DFT results

Task: estimate the PBEsol result for Ti2Nb3Ni5 (P4/mmm).
Answer: volume of the conventional unit cell (10 atoms) 135.4 Å³ and volume per atom 13.54 Å³

Task: estimate the MEAM (force field) result for Pd8Cu3 (C2/m).
Answer: cell volume 301.1 Å³ and number of atoms in the cell 22